Crystal	Space group	Method	Result
TaSi2	I4/mmm	PET-OMAD-S (machine-learned potential)	conventional cell volume (Z = 2) 86.45 Å³; volume per atom 14.41 Å³
Cd2Pd3Sc	P4/mmm, #123	DFT (PBEsol)	conventional cell volume (Z = 1) 101.0 Å³